First-principles data

Compound; Symmetry; Theory; VB1–VB2 splitting in the spin channel of the VBM [eV]
cubic LaMn₃Cr₄O₁₂; Im-3, no. 204; r2SCAN+U; 0.00